Simulation summary

Task: estimate the r²SCAN+rVV10 result for Bi₃CaLa₂ (#71).
Answer: plasma frequency 2.69 eV, rms Fermi velocity 3.55 ×10⁵ m/s, resistivity times mean free path 27.7 ×10⁻¹⁶ Ω m², lowest plasma frequency 2.29 eV, highest plasma frequency 2.92 eV and resistivity times mean free path along best axis 24.0 ×10⁻¹⁶ Ω m²

Task: estimate the r²SCAN+rVV10 result for P₂Pb₂Yb (#166).
Answer: plasma frequency 1.29 eV, rms Fermi velocity 3.55 ×10⁵ m/s, resistivity times mean free path 110 ×10⁻¹⁶ Ω m², lowest plasma frequency 1.15 eV, highest plasma frequency 1.35 eV and resistivity times mean free path along best axis 102 ×10⁻¹⁶ Ω m²

Task: estimate the r2SCAN meta-GGA result for Cd₃Cs₄F₁₂Rb (#229).
Answer: plasma frequency 0.56 eV, rms Fermi velocity 1.13 ×10⁵ m/s, resistivity times mean free path 202 ×10⁻¹⁶ Ω m² and spin polarisation of current -99 %

Task: estimate the r2SCAN meta-GGA result for Co₆Ge₆Mg (#71).
Answer: plasma frequency 3.72 eV, rms Fermi velocity 4.69 ×10⁵ m/s, resistivity times mean free path 18.6 ×10⁻¹⁶ Ω m², lowest plasma frequency 1.83 eV, highest plasma frequency 5.88 eV and resistivity times mean free path along best axis 7.84 ×10⁻¹⁶ Ω m²

Task: estimate the r2SCAN meta-GGA result for CdLu₃N (#221).
Answer: plasma frequency 0.58 eV, rms Fermi velocity 1.48 ×10⁵ m/s and resistivity times mean free path 241 ×10⁻¹⁶ Ω m²

Task: estimate the r²SCAN+rVV10 result for Sc4Bi3Se (Cmmm).
Answer: plasma frequency 3.30 eV, rms Fermi velocity 5.63 ×10⁵ m/s, resistivity times mean free path 25.6 ×10⁻¹⁶ Ω m², lowest plasma frequency 3.19 eV, highest plasma frequency 3.42 eV and resistivity times mean free path along best axis 24.1 ×10⁻¹⁶ Ω m²

Task: estimate the r2SCAN meta-GGA result for AlInZr (#141).
Answer: plasma frequency 3.43 eV, rms Fermi velocity 5.83 ×10⁵ m/s, resistivity times mean free path 25.2 ×10⁻¹⁶ Ω m², lowest plasma frequency 2.98 eV, highest plasma frequency 3.63 eV and resistivity times mean free path along best axis 21.9 ×10⁻¹⁶ Ω m²

Q: What does r2SCAN meta-GGA give for CoLa₄Pt (#15)?
A: The plasma frequency is 1.92 eV, the rms Fermi velocity is 2.10 ×10⁵ m/s, the resistivity times mean free path is 30.1 ×10⁻¹⁶ Ω m², the lowest plasma frequency is 1.72 eV, the highest plasma frequency is 2.05 eV and the resistivity times mean free path along best axis is 27.8 ×10⁻¹⁶ Ω m².

Task: estimate the r2SCAN meta-GGA result for IrSc₈Zn₂ (#12).
Answer: plasma frequency 1.90 eV, rms Fermi velocity 2.22 ×10⁵ m/s, resistivity times mean free path 31.8 ×10⁻¹⁶ Ω m², lowest plasma frequency 1.67 eV, highest plasma frequency 2.06 eV and resistivity times mean free path along best axis 28.6 ×10⁻¹⁶ Ω m²

Task: estimate the r2SCAN meta-GGA result for Ag₁₃Al₅ (#6).
Answer: plasma frequency 5.78 eV, rms Fermi velocity 9.85 ×10⁵ m/s, resistivity times mean free path 15.2 ×10⁻¹⁶ Ω m², lowest plasma frequency 5.26 eV, highest plasma frequency 6.09 eV and resistivity times mean free path along best axis 14.4 ×10⁻¹⁶ Ω m²

Task: estimate the r2SCAN meta-GGA result for L12 ZrRh3 (Pm-3m).
Answer: plasma frequency 6.07 eV, rms Fermi velocity 5.10 ×10⁵ m/s and resistivity times mean free path 7.37 ×10⁻¹⁶ Ω m²

Task: estimate the r2SCAN meta-GGA result for In₂RhS₄ (#74).
Answer: plasma frequency 2.23 eV, rms Fermi velocity 3.72 ×10⁵ m/s, resistivity times mean free path 39.4 ×10⁻¹⁶ Ω m², lowest plasma frequency 1.95 eV, highest plasma frequency 2.46 eV and resistivity times mean free path along best axis 31.4 ×10⁻¹⁶ Ω m²

Q: What does r2SCAN meta-GGA give for AgMg₃Rh (#63)?
A: The plasma frequency is 5.66 eV, the rms Fermi velocity is 7.66 ×10⁵ m/s, the resistivity times mean free path is 12.4 ×10⁻¹⁶ Ω m², the lowest plasma frequency is 4.67 eV, the highest plasma frequency is 6.13 eV and the resistivity times mean free path along best axis is 10.1 ×10⁻¹⁶ Ω m².

Task: estimate the r2SCAN meta-GGA result for Se₃Zr₂ (#12).
Answer: plasma frequency 3.65 eV, rms Fermi velocity 4.90 ×10⁵ m/s, resistivity times mean free path 19.3 ×10⁻¹⁶ Ω m², lowest plasma frequency 2.84 eV, highest plasma frequency 4.02 eV and resistivity times mean free path along best axis 16.8 ×10⁻¹⁶ Ω m²

Q: What does r2SCAN meta-GGA give for LaPdZn3 (P63/mmc)?
A: The plasma frequency is 3.42 eV, the rms Fermi velocity is 4.17 ×10⁵ m/s, the resistivity times mean free path is 18.8 ×10⁻¹⁶ Ω m², the lowest plasma frequency is 3.41 eV, the highest plasma frequency is 3.42 eV and the resistivity times mean free path along best axis is 18.6 ×10⁻¹⁶ Ω m².

Task: estimate the r2SCAN meta-GGA result for Al₂GaSr₈ (#12).
Answer: plasma frequency 1.30 eV, rms Fermi velocity 3.00 ×10⁵ m/s, resistivity times mean free path 94.5 ×10⁻¹⁶ Ω m², lowest plasma frequency 0.92 eV, highest plasma frequency 1.58 eV and resistivity times mean free path along best axis 66.3 ×10⁻¹⁶ Ω m²

Q: What does r2SCAN meta-GGA give for Cu₃Ge₄InLa₂ (#115)?
A: The plasma frequency is 2.76 eV, the rms Fermi velocity is 5.81 ×10⁵ m/s, the resistivity times mean free path is 43.5 ×10⁻¹⁶ Ω m², the lowest plasma frequency is 1.41 eV, the highest plasma frequency is 3.23 eV and the resistivity times mean free path along best axis is 32.8 ×10⁻¹⁶ Ω m².

Task: estimate the r2SCAN meta-GGA result for AgGeLa₄O (#63).
Answer: plasma frequency 1.79 eV, rms Fermi velocity 2.41 ×10⁵ m/s, resistivity times mean free path 38.6 ×10⁻¹⁶ Ω m², lowest plasma frequency 1.65 eV, highest plasma frequency 1.87 eV and resistivity times mean free path along best axis 35.6 ×10⁻¹⁶ Ω m²

Q: What does r2SCAN meta-GGA give for NbPt₆V (#123)?
A: The plasma frequency is 2.74 eV, the rms Fermi velocity is 3.02 ×10⁵ m/s, the resistivity times mean free path is 24.8 ×10⁻¹⁶ Ω m², the lowest plasma frequency is 2.69 eV, the highest plasma frequency is 2.76 eV and the resistivity times mean free path along best axis is 23.9 ×10⁻¹⁶ Ω m².

Q: What does r2SCAN meta-GGA give for AsIn₈ (#139)?
A: The plasma frequency is 6.55 eV, the rms Fermi velocity is 9.49 ×10⁵ m/s, the resistivity times mean free path is 11.6 ×10⁻¹⁶ Ω m², the lowest plasma frequency is 6.25 eV, the highest plasma frequency is 7.11 eV and the resistivity times mean free path along best axis is 10.3 ×10⁻¹⁶ Ω m².

Q: What does r2SCAN meta-GGA give for Rh₂Sc₃Si₄ (#62)?
A: The plasma frequency is 1.98 eV, the rms Fermi velocity is 2.41 ×10⁵ m/s, the resistivity times mean free path is 34.0 ×10⁻¹⁶ Ω m², the lowest plasma frequency is 1.33 eV, the highest plasma frequency is 2.79 eV and the resistivity times mean free path along best axis is 19.2 ×10⁻¹⁶ Ω m².

Q: What does r2SCAN meta-GGA give for CuScSi (#189)?
A: The plasma frequency is 2.15 eV, the rms Fermi velocity is 4.06 ×10⁵ m/s, the resistivity times mean free path is 44.6 ×10⁻¹⁶ Ω m², the lowest plasma frequency is 1.78 eV, the highest plasma frequency is 2.74 eV and the resistivity times mean free path along best axis is 28.7 ×10⁻¹⁶ Ω m².

Task: estimate the r2SCAN meta-GGA result for Ga₂SiSr₂ (#12).
Answer: plasma frequency 2.68 eV, rms Fermi velocity 4.90 ×10⁵ m/s, resistivity times mean free path 35.8 ×10⁻¹⁶ Ω m², lowest plasma frequency 1.34 eV, highest plasma frequency 3.99 eV and resistivity times mean free path along best axis 17.3 ×10⁻¹⁶ Ω m²

Q: What does r2SCAN meta-GGA give for AsCHfNb (#186)?
A: The plasma frequency is 2.67 eV, the rms Fermi velocity is 5.04 ×10⁵ m/s, the resistivity times mean free path is 38.8 ×10⁻¹⁶ Ω m², the lowest plasma frequency is 2.44 eV, the highest plasma frequency is 2.78 eV and the resistivity times mean free path along best axis is 34.8 ×10⁻¹⁶ Ω m².